thortveitite-type indium germanate [C2/m] was studied in derived from the RPA on the volume (on r2SCAN's orbitals), where its RPA mass density equals 5.71 g/cc.